First-principles data

C₁₁H₁₁FN₂O in P2₁
functional: r2SCAN+rVV10
electrons per atom (filled shells, C 2p): 2.8
band centre from the valence band top (filled shells, C 2p): -4.85 eV
electrons per atom (filled shells, H 1s): 0.7
band centre from the valence band top (filled shells, H 1s): -5.96 eV
electrons per atom (filled shells, O 2p): 4.8
band centre from the valence band top (filled shells, O 2p): -3.37 eV

Hf₃Ni₂AuZn₃ in P-62m
functional: DFT-r2SCAN
electrons per atom (filled shells, Zn 3d): 9.9
band centre from the Fermi level (filled shells, Zn 3d): -7.43 eV

Pd₆Cu₅As in Immm
functional: DFT-r2SCAN
electrons per atom (filled shells, As 4p): 3.4
band centre from the Fermi level (filled shells, As 4p): -5.31 eV

KNaIn₂Br₆ in R3
functional: r2SCAN+rVV10
electrons per atom (filled shells, K 3p): 6.0
band centre from the valence band top (filled shells, K 3p): -12.98 eV
electrons per atom (filled shells, In 5s): 1.4
band centre from the valence band top (filled shells, In 5s): -3.58 eV
electrons per atom (filled shells, In 5p): 1.2
electrons per atom (filled shells, Br 4p): 5.5

Tl₃Cr₂ZrSe₆ in C2/m
functional: r2SCAN+rVV10
electrons per atom (filled shells, Se 4p): 4.6
band centre from the Fermi level (filled shells, Se 4p): -3.57 eV

LaYIr₂P₂O₂ in P4mm
functional: DFT-r2SCAN
electrons per atom (filled shells, Ir 5d): 7.8
band centre from the Fermi level (filled shells, Ir 5d): -4.42 eV
electrons per atom (filled shells, P 3p): 3.5
band centre from the Fermi level (filled shells, P 3p): -5.40 eV
electrons per atom (filled shells, O 2p): 4.8
band centre from the Fermi level (filled shells, O 2p): -4.60 eV

ZnGa₂Se₂S₂ in C2
functional: DFT-r2SCAN
electrons per atom (filled shells, Zn 3d): 10
band centre from the valence band top (filled shells, Zn 3d): -6.30 eV
electrons per atom (filled shells, Ga 4s): 1.0
band centre from the valence band top (filled shells, Ga 4s): -7.34 eV
electrons per atom (filled shells, Ga 4p): 1.7
electrons per atom (filled shells, Se 4p): 4.6

PbBeSi₂O₆ in C2/c
functional: DFT-r2SCAN
electrons per atom (filled shells, Pb 6s): 1.8
band centre from the valence band top (filled shells, Pb 6s): -5.02 eV
electrons per atom (filled shells, Pb 6p): 0.8
band centre from the valence band top (filled shells, Pb 6p): -2.85 eV
electrons per atom (filled shells, Si 3p): 0.9
band centre from the valence band top (filled shells, Si 3p): -4.96 eV

La₄Sb₃N₂ in C2/m
functional: r2SCAN+rVV10
electrons per atom (filled shells, La 5d): 1.8
band centre from the Fermi level (filled shells, La 5d): -2.22 eV
electrons per atom (filled shells, La 4f): 0.2
band centre from the Fermi level (filled shells, La 4f): -1.36 eV
electrons per atom (filled shells, Sb 5s): 1.6
band centre from the Fermi level (filled shells, Sb 5s): -8.42 eV

PdSnSe₄ in C2/m
functional: r2SCAN+rVV10
electrons per atom (filled shells, Pd 4d): 8.7
band centre from the valence band top (filled shells, Pd 4d): -4.27 eV
electrons per atom (filled shells, Sn 5s): 1.3
band centre from the valence band top (filled shells, Sn 5s): -8.12 eV
electrons per atom (filled shells, Sn 5p): 2.1
electrons per atom (filled shells, Se 4p): 4.3

Zr₂InGa₂ in P4/mbm
functional: DFT-r2SCAN
electrons per atom (filled shells, Ga 4s): 1.0
band centre from the Fermi level (filled shells, Ga 4s): -7.42 eV
electrons per atom (filled shells, Ga 4p): 2.4
band centre from the Fermi level (filled shells, Ga 4p): -3.31 eV

Ag₇Au₂In₂Sn in Imm2
functional: DFT-r2SCAN
electrons per atom (filled shells, Ag 4d): 9.8
band centre from the Fermi level (filled shells, Ag 4d): -4.98 eV
electrons per atom (filled shells, Au 5d): 9.7
band centre from the Fermi level (filled shells, Au 5d): -4.63 eV
electrons per atom (filled shells, In 5s): 1.4
band centre from the Fermi level (filled shells, In 5s): -5.84 eV

LiPd2AgH2 in Cmmm
functional: DFT-r2SCAN
electrons per atom (filled shells, Pd 4d): 9.5
band centre from the Fermi level (filled shells, Pd 4d): -3.13 eV
electrons per atom (filled shells, Ag 4d): 9.9
band centre from the Fermi level (filled shells, Ag 4d): -4.78 eV
electrons per atom (filled shells, H 1s): 1.1
band centre from the Fermi level (filled shells, H 1s): -7.05 eV

K₂PbNpS₄ in P2/m
functional: r2SCAN+rVV10
electrons per atom (filled shells, K 3p): 6.0
band centre from the valence band top (filled shells, K 3p): -13.51 eV
electrons per atom (filled shells, Pb 6s): 1.9
band centre from the valence band top (filled shells, Pb 6s): -6.46 eV
electrons per atom (filled shells, Pb 6p): 1.5
electrons per atom (filled shells, Np 6d): 2.3

TbZn₂ in Imma
functional: DFT-r2SCAN
electrons per atom (filled shells, Tb 5d): 2.7
band centre from the Fermi level (filled shells, Tb 5d): -1.89 eV
electrons per atom (filled shells, Zn 3d): 9.9
band centre from the Fermi level (filled shells, Zn 3d): -7.22 eV

Co₂FeGe in P4/mmm
functional: DFT-r2SCAN
electrons per atom (filled shells, Ge 4p): 3.2
band centre from the Fermi level (filled shells, Ge 4p): -5.07 eV